{"compound": "SrP6", "space_group": "#70", "method": "r²SCAN", "unit cell volume (56 atoms) [Å³]": 1182}
{"compound": "Sc2BN3", "space_group": "#156", "method": "r²SCAN", "unit-cell volume (Z = 2) [Å³]": 143.1}
{"compound": "AgSrAs", "space_group": "#129", "method": "SOGGA", "unit cell volume [Å³]": 140.3, "number of atoms in the cell": 6}
{"compound": "Nb2Pd", "space_group": "#129", "method": "GGA-PBEsol", "unit-cell volume (Z = 2) [Å³]": 99.53}